Simulation summary

| formula | symmetry | method | result |
|---|---|---|---|
| PbSiGe2 | Pmm2 | GAM | frequency of the lowest Γ-point optical mode (negative values denote imaginary frequencies) 63.16 1/cm |
| NiPdTe2 | P-1 | r²SCAN | theoretical E_g^SOC 0.00 eV |
| KSeF6 | R-3m | r²SCAN | largest sphere-integrated spin magnetic moment 0.16 μ_B |
| AgRhSe2 | C2/m | r²SCAN | electron band mass 0.23 m0 |